Simulation summary

formula	space group	system	method	mean nearest-neighbour distance [Å]	minimum first-shell coordination distance d_min of Mn [Å]	maximum first-shell bond length around manganese [Å]
indium manganese tin telluride (In2MnSnTe4)	#121	+1.6% biaxial strain in the (001) plane, other dimensions held	PBEsol	2.899	2.715	2.715